Calculated properties

Task: estimate the vdW-DF2 result for tetragonal SrMg₃SiN₄ (I4₁/a, No. 88).
Answer: cell volume (Z = 16) 1892 Å³

Task: estimate the r2SCAN+rVV10 result for K2LaBr5 (Pnma).
Answer: cell volume (32 atoms) 1019 Å³ and volume per atom 31.85 Å³

Q: What does revTPSS give for AlNbO4 (P-4m2)?
A: The cell volume is 59.22 Å³ and the number of formula units Z is 1.

Q: What does DFT-HSE06 give for CdH2F4 (Fddd)?
A: The cell volume is 590.6 Å³ and the number of formula units Z is 8.

Task: estimate the DFT-r2SCAN result for ScHf5Co6 (Immm).
Answer: cell volume 380.2 Å³, number of atoms in the cell 24 and volume per atom 15.84 Å³

Task: estimate the DFT-HSE06 result for orthorhombic Ca₂AlPN₄ (Pmmn, No. 59).
Answer: cell volume (Z = 2) 194.9 Å³

Q: What does DFT-PBEsol give for orthorhombic Sr₂Pt₂SbAs₃ (Amm2, No. 38)?
A: The cell volume is 366.7 Å³ and the number of formula units Z is 2.

Task: estimate the PET-MAD-S 1.6 (machine-learned potential) result for NaRhTe2 (P-3m1).
Answer: cell volume (4 atoms) 99.24 Å³ and volume per atom 24.81 Å³

Q: What does optB88-vdW give for CuAl2-type Zr₂Ni?
A: The cell volume (12 atoms) is 219.1 Å³.

Task: estimate the DFT-HSE06 result for cubic K₂LiGaF₆ (Fm3̄m, No. 225).
Answer: cell volume (40 atoms) 513.2 Å³

Task: estimate the DFT-r2SCAN result for TiRh2Al (P4/mmm).
Answer: cell volume (4 atoms) 56.40 Å³

Q: What does MACE-MPA-0 (machine-learned potential) give for monoclinic Mo₇Ni (P2/m, No. 10)?
A: The cell volume (Z = 1) is 121.1 Å³.

Q: What does MACE-MPA-0 (machine-learned potential) give for orthorhombic ordered Si₀.₅Sn₀.₅ (Pmma, No. 51)?
A: The cell volume (4 atoms) is 108.9 Å³ and the volume per atom is 27.22 Å³.

Q: What does PET-OMat-S (machine-learned potential) give for tetragonal Mo₈MnCoPt₂Ni₄ (I4/mmm, No. 139)?
A: The cell volume (32 atoms) is 438.2 Å³.

Q: What does DFT-HSE06 give for CuY3N (Pm-3m)?
A: The cell volume (5 atoms) is 107.0 Å³.

Task: estimate the DFT-r2SCAN result for rhombohedral BaNiCuZn (R3m, No. 160).
Answer: cell volume (hexagonal axes, Z = 3) 256.4 Å³